Calculated properties

| Crystal | Space group | Functional | Result |
|---|---|---|---|
| W₃In₂Li₂TeO₁₆ | No. 3 | r²SCAN | magnetic moment per formula unit 0.00 μB |
| intermetallic BaPdGa | No. 198 | r²SCAN | net magnetic moment per f.u. 0.00 μ_B |